Task: estimate the DFT-PBEsol result for RbNiBr3 (rubidium nickel tribromide) (P6_3/mmc, #194) (remark: not the ground state).
Answer: volume of the unit cell 278.6 Å³ and number of atoms in the cell 10

Q: What does DFT-r2SCAN give for In2RbKAs2O (Cm, #8)?
A: The unit cell volume is 376.7 Å³ and the number of atoms in the cell is 14.

Q: What does SevenNet-l3i5 (machine-learned potential) give for YScIn2N4 (P2/m)?
A: The unit cell volume (8 atoms) is 104.9 Å³.

Q: What does DFT-r2SCAN give for Re9Ge (Amm2, #38)?
A: The volume of the unit cell is 292.2 Å³, the number of formula units Z is 2 and the volume per atom is 14.61 Å³.

Q: What does PET-MAD-S 1.6+D3(BJ) (machine-learned potential) give for RaS (P63/mmc)?
A: The unit cell volume is 141.2 Å³, the number of atoms in the cell is 4 and the volume per atom is 35.31 Å³.

Q: What does DFT-r2SCAN give for Ga5Ge2Bi (Pm, #6)?
A: The cell volume is 1871 Å³, the number of formula units Z is 10 and the volume per atom is 23.39 Å³.

Q: What does TM give for GaIn2NaI4 (P2/m, #10)?
A: The unit cell volume (Z = 1) is 293.9 Å³.

Task: estimate the rev-vdW-DF2 result for SnInF3 (Cm, #8).
Answer: unit-cell volume 208.0 Å³ and number of atoms in the cell 10

Q: What does MACE-MPA-0+D3(BJ) (machine-learned potential) give for CBiO3 (R-3m, #166)?
A: The conventional cell volume (hexagonal axes, 30 atoms) is 417.2 Å³ and the volume per atom is 13.91 Å³.

Task: estimate the r²SCAN+rVV10 result for In2Ge2O7 (indium germanate) (P2_1/c, #14).
Answer: volume of the unit cell (Z = 2) 280.7 Å³ and volume per atom 12.76 Å³

Task: estimate the DFT-r2SCAN result for Sc4B3Bi (P3m1, #156).
Answer: unit-cell volume (80 atoms) 1327 Å³

Q: What does DFT-r2SCAN give for Al2PNbO8 (Cmmm, #65)?
A: The volume of the conventional unit cell (24 atoms) is 218.8 Å³.